orthorhombic MnCu$_2$YSr$_2$O$_7$ (space group Ima2) by r2SCAN+U -> effective DOS N$_v$ (T = 300 K) 1.3e+20 cm⁻³, energy separation to the next valence band of the same spin 0.00 eV, ΔE to VB top of opposite spin 0.01 eV
K4AcPu3O12 (space group I4/mmm) by r2SCAN meta-GGA -> effective DOS N$_v$ (T = 300 K) 2.8e+20 cm⁻³, energy separation to the next valence band of the same spin 0.27 eV, ΔE to VB top of opposite spin 1.36 eV
cubic GdLiRb$_2$I$_6$ (space group Fm-3m) by r2SCAN+rVV10 -> effective DOS N$_v$ (T = 300 K) 2.4e+20 cm⁻³, energy separation to the next valence band of the same spin 0.00 eV, ΔE to VB top of opposite spin 0.01 eV
rhombohedral PuLi$_2$Rb$_2$O$_6$ (space group R-3m) by r2SCAN meta-GGA -> effective DOS N$_v$ (T = 300 K) 6.1e+20 cm⁻³, energy separation to the next valence band of the same spin 0.06 eV, ΔE to VB top of opposite spin 0.05 eV
monoclinic PaCe$_2$Tl$_2$S$_6$ (space group C2/m) by r2SCAN+rVV10 -> effective DOS N$_v$ (T = 300 K) 3.9e+20 cm⁻³, energy separation to the next valence band of the same spin 0.22 eV, ΔE to VB top of opposite spin 1.73 eV
triclinic V$_6$Cu$_7$O$_{19}$ (space group P-1) by r2SCAN+U -> effective DOS N$_v$ (T = 300 K) 5e+20 cm⁻³, energy separation to the next valence band of the same spin 0.00 eV, ΔE to VB top of opposite spin 0.01 eV
cubic AmFeSr$_2$O$_6$ (space group Fm-3m) by r2SCAN+U -> effective DOS N$_v$ (T = 300 K) 1.6e+20 cm⁻³, energy separation to the next valence band of the same spin 0.19 eV, ΔE to VB top of opposite spin 0.93 eV
orthorhombic Ce$_4$O$_3$Cl$_4$ (space group Pmm2) by r2SCAN+U -> effective DOS N$_v$ (T = 300 K) 1.3e+20 cm⁻³, energy separation to the next valence band of the same spin 1.01 eV, ΔE to VB top of opposite spin 0.05 eV
orthorhombic Ta$_6$U$_2$O$_{19}$ (space group Cmcm) by r2SCAN+U -> effective DOS N$_v$ (T = 300 K) 7.9e+20 cm⁻³, energy separation to the next valence band of the same spin 0.00 eV, ΔE to VB top of opposite spin 2.19 eV
triclinic Mn$_2$CoSr$_4$O$_9$ (space group P1) by r2SCAN+U -> effective DOS N$_v$ (T = 300 K) 4.9e+20 cm⁻³, energy separation to the next valence band of the same spin 0.05 eV, ΔE to VB top of opposite spin 0.00 eV
triclinic CoLi$_8$O$_5$F (space group P1) by r2SCAN+U -> effective DOS N$_v$ (T = 300 K) 8.2e+20 cm⁻³, energy separation to the next valence band of the same spin 0.08 eV, ΔE to VB top of opposite spin 0.00 eV
cubic VNaCs$_2$Cl$_6$ (space group Fm-3m) by r2SCAN+U+rVV10 -> effective DOS N$_v$ (T = 300 K) 4e+20 cm⁻³, energy separation to the next valence band of the same spin 0.04 eV, ΔE to VB top of opposite spin 0.79 eV
monoclinic RaCrP$_2$O$_8$ (space group C2/m) by r2SCAN+U -> effective DOS N$_v$ (T = 300 K) 2.2e+20 cm⁻³, energy separation to the next valence band of the same spin 0.28 eV, ΔE to VB top of opposite spin 0.45 eV
triclinic UCrCsS$_4$ (space group P-1) by r2SCAN+rVV10 -> effective DOS N$_v$ (T = 300 K) 4.8e+20 cm⁻³, energy separation to the next valence band of the same spin 0.01 eV, ΔE to VB top of opposite spin 1.34 eV
C2H12N2O16S3U2 (space group P1) by r2SCAN+rVV10 -> effective DOS N$_v$ (T = 300 K) 9.5e+20 cm⁻³, energy separation between the two highest valence bands 0.03 eV
tetragonal VCs$_3$Cl$_7$ (space group P4/mbm) by r2SCAN+U+rVV10 -> effective DOS N$_v$ (T = 300 K) 1e+21 cm⁻³, energy separation to the next valence band of the same spin 0.00 eV, ΔE to VB top of opposite spin 0.02 eV
rhombohedral NpY$_3$Li$_4$Te$_8$ (space group R-3m) by r2SCAN+rVV10 -> effective DOS N$_v$ (T = 300 K) 4.4e+19 cm⁻³, energy separation to the next valence band of the same spin 0.00 eV, ΔE to VB top of opposite spin 0.57 eV